Calculated properties

In the lab, YbLiF4 (I41/a) shows a density of 6.08 g/cm³ (scheelite, single crystal, X-ray diffraction). scheelite-type YbLiF4 was studied in r2SCAN meta-GGA, where its G-modulus equals 35.0 GPa, its Young's modulus equals 93.0 GPa, its Poisson's ratio (μ) equals 0.33, its density ρ equals 6.15 g/cm³, its bulk modulus −V(∂P/∂V) equals 90.3 GPa and its elastic anisotropy index Aᵁ equals 1.2.
UInTl2I6 [R3] was studied in HSE06 hybrid DFT, where its largest magnitude of the magnetisation integrated over one U-centred atomic sphere equals 2.86 Bohr magnetons.
C13H11BrN2O [P-1] was studied in r²SCAN+rVV10, where its valence-band separation Ev1 − Ev2 equals 0.01 eV.
Within r²SCAN+DMFT at 600 K with a fixed double counting, FeThY2C3 [P4/mmm] (double counting: fixed, bands: r2scan, kelvin: 600) is found to have a spectral weight on magnetic ions normalised to the total at the poorer edge of the DMFT energy gap, assigned 0 if there is no gap or a broad band sets it of 0.00 %.